DFT results

orthorhombic PtNiCu₂Al₄ [No. 47] was studied in r²SCAN, where its cell volume equals 104.0 Å³ and its number of formula units Z equals 1.
Within PBE, hexagonal SrCu [No. 194] is found to have a volume of the conventional unit cell of 252.9 Å³ and a number of atoms in the cell of 8.
β-tin silicon was studied in SCC-DFTB (tight binding), where its cell volume equals 66.39 Å³ and its number of atoms in the cell equals 4.
Within PET-OMat-S (machine-learned potential), tetragonal Ta₂RuNi [No. 123] is found to have a unit-cell volume (4 atoms) of 60.70 Å³ and a volume per atom of 15.18 Å³.
Ca2Ni3Si5 [Ibam] was studied in r²SCAN, where its unit cell volume (Z = 4) equals 605.6 Å³.
Within vdW-DF2, B2 YIr is found to have a unit-cell volume of 43.52 Å³ and a number of atoms in the cell of 2.
Within PBEsol, hexagonal CoTe (cobalt(II) telluride) [No. 194] is found to have a volume of the conventional unit cell of 66.81 Å³ and a number of atoms in the cell of 4.
livingstonite HgSb₄S₈ was studied in HSE06, where its unit cell volume (104 atoms) equals 2738 Å³ and its volume per atom equals 26.33 Å³.
cubic perovskite lanthanum chromite was studied in MACE-MPA-0 (machine-learned potential) (remark: not the ground state), where its conventional cell volume (5 atoms) equals 60.65 Å³.
Within PBEsol+D3(BJ), tetragonal CdGeN₂ (cadmium germanium nitride) [No. 122] is found to have a cell volume V (Z = 4) of 204.3 Å³.
Sc4Rh5Cu [P4/mmm] was studied in r²SCAN, where its conventional cell volume (Z = 1) equals 157.1 Å³.
CuAgC4N6 [Amm2] was studied in r2SCAN+rVV10, where its conventional cell volume (48 atoms) equals 620.8 Å³ and its volume per atom equals 12.93 Å³.
Within PET-MAD-S 1.6 (machine-learned potential), orthorhombic La₂RhAu [No. 38] is found to have a volume of the unit cell (Z = 2) of 203.0 Å³.
Ag2Al2Se3S [C2] was studied in r²SCAN, where its unit-cell volume (16 atoms) equals 378.9 Å³ and its volume per atom equals 23.68 Å³.
monoclinic MnTa₂O₆ (manganese tantalate) [No. 12] was studied in r2SCAN+rVV10, where its volume of the unit cell (Z = 2) equals 224.9 Å³ and its volume per atom equals 12.49 Å³.
Within GFN1-xTB (tight binding), Al2PAs [P-4m2] is found to have a cell volume of 85.79 Å³ and a number of formula units Z of 1.